Calculated properties

Crystal; Symmetry; Case; experiment; Method; Electronic heat capacity coefficient γ [mJ/(mol K²)]
Fe3CoAl4; P4/mmm; at 4 GPa; -; PBEsol+DMFT; 33.928
LaRuIn; P-62m; -; -; PBEsol+DMFT; 7.032
CoTa₂; I4/mcm, No. 140; -; -; PBEsol+DMFT; 5.871
1T-TiTe2; P-3m1; -0.5% uniaxial strain along [11-20]; -; PBEsol+DMFT; 3.819
Ag₂Au₂PtPdY₂; C222, No. 21; -; -; PBEsol+DMFT; 6.176
Co₄Rh(10-11) slab; R-3m, No. 166; d_slab = 4.4 Å; -; PBEsol+DMFT; 141.00
LaNiAl; C2/m; -; LaNiAl (phase not stated): Sommerfeld coefficient = 1.899 mJ/(mol K²) (heat capacity); PBEsol+DMFT; 3.402
Al₂AgV; P4/mmm, No. 123; -; -; PBEsol+DMFT; 4.512